Calculated properties

crystal & space group & method & remark & result \\
\hline
Fe$_2$NbSb & P4/mmm & r2SCAN+rVV10 & - & unit cell volume (4 atoms) 62.68 Å³ \\
chalcopyrite CuGaSe$_2$ & - & GGA-PBE & - & unit cell volume (16 atoms) 362.3 Å³; volume per atom 22.65 Å³ \\
Ti$_3$Mo$_2$Zn & P4/mmm & GGA-PBEsol & - & unit cell volume (Z = 1) 91.96 Å³ \\
HfWB$_2$ & Amm2 & GGA-PBEsol & - & unit cell volume (8 atoms) 89.83 Å³ \\
rhombohedral perovskite LaAlO$_3$ & - & LDA & - & unit cell volume (hexagonal axes) 316.1 Å³; number of atoms in the cell 30 \\
NiPd$_3$Ag & C2/c & GGA-PBEsol & doubtful: it relaxed to a cell whose proportions differ from the given one's by over 8% & unit cell volume 284.5 Å³; number of formula units Z 4 \\
Ca3AlAsO3 & P63/mmc & r²SCAN & - & unit cell volume 314.0 Å³; number of formula units Z 2 \\
LuGaC & P2$_1$/m & r²SCAN & - & unit cell volume (6 atoms) 90.07 Å³ \\
PbSn$_4$HgSe$_6$ & P2/m & optB88-vdW & - & unit cell volume (Z = 1) 339.3 Å³ \\
V$_3$Ge$_2$Sn & P3m1 & r²SCAN & doubtful & unit cell volume 237.9 Å³; number of formula units Z 2 \\
Ca$_2$Co$_4$B$_4$ON & Cmmm & HSE & - & unit cell volume 242.9 Å³; number of formula units Z 2 \\
AgNbO3 & Pbcm & r2SCANh & - & unit cell volume (40 atoms) 486.8 Å³ \\
HfNbWC3 & P3m1 & PET-MAD-S 1.6 (machine-learned potential) & - & unit cell volume 67.65 Å³; number of atoms in the cell 6 \\
SiSSe & P3m1 & PBE+D3(BJ) & - & unit cell volume (3 atoms) 57.86 Å³; volume per atom 19.29 Å³ \\
Hg$_5$SeTe$_4$ & I$\bar{4}$m2 & SevenNet-l3i5 (machine-learned potential) & - & unit cell volume 713.7 Å³; number of formula units Z 2 \\
CoPtSi & P6$_3$/mmc & GGA-PBEsol & - & unit cell volume (Z = 2) 73.27 Å³; volume per atom 12.21 Å³ \\